Computed values

Within r²SCAN+rVV10, NbF5 (niobium(V) fluoride) (No. 12) is found to have a theoretical smallest direct band-gap energy Eg,dir of 5.54 eV.
MgSe2O5 (magnesium diselenite) (No. 60) was studied in r2SCAN meta-GGA, where its electron effective mass along the c axis equals 0.91 m0, its electron effective mass along the b axis equals 1.2 m0 and its me* along a equals 2.5 m0.
CsLiNd2Se4 (No. 63) was studied in r²SCAN+rVV10 shifted to the HSE06 gap (remark: 4f levels left out), where its theoretical absorption onset energy minus bandgap equals 0.40 eV, its energy at which direct absorption first reaches 10 per micrometre equals 3.17 eV, its 589 nm absorption coefficient due to k-conserving transitions equals 0.00 per μm and its ideal solar cell efficiency η (thickness L = 0.5 μm, direct absorption) equals 8.8 %.
Within r2SCAN meta-GGA, V5GeB2 (I4/mcm) is found to have a shear modulus μ of 173 GPa, a modulus of elasticity in tension of 415 GPa, a Poisson's ratio of 0.20, a calculated density of 6.40 g/cm³, a K of 229 GPa and a universal anisotropy index (5G_V/GR + KV/KR − 6) of 0.07.
Within r2SCAN meta-GGA, CaCuO3Sr (No. 44) is found to have an E_f of -2.35 eV per atom.
Bi2MgSnO6 (R3) (at 300 K) was studied in r2SCAN meta-GGA, where its phonon frequency at which cumulative κ_lat reaches 50% of the total equals 41 cm-1 and its phonon frequency at which cumulative κ_lat reaches 90% of the total equals 89 cm-1.
C8H10CoN4O6S2 (No. 2) was studied in r²SCAN+rVV10, where its average Bader volume of Co equals 10.1 Å^3, its average Bader volume of C equals 7.2 Å^3, its average Bader volume of O equals 16.3 Å^3, its average Bader volume of N equals 13.1 Å^3, its average Bader volume of H equals 2.6 Å^3 and its average Bader volume of S equals 28.4 Å^3.
A disordered solid solution of CuGaTe0.5Se1.5 (No. 122) was studied in r²SCAN+rVV10, where its volume equals 22.8 A^3/atom.